Computed values

## VPd [Pmma], +1.5% uniaxial strain along [100]
PBEsol+DMFT results
electronic heat capacity coefficient γ: 9.352 mJ/(mol K²)

## VReFe₄ [F-43m], (001) in-plane biaxial strain of -1%
PBEsol+DMFT results
electronic heat capacity coefficient γ: 53.694 mJ/(mol K²)

## Fe₂NiAlC [P4/mmm]
PBEsol+DMFT results
electronic heat capacity coefficient γ: 31.265 mJ/(mol K²)

## V₃Co₇ [C2/m]
PBEsol+DMFT results
electronic heat capacity coefficient γ: 33.05 mJ/(mol K²)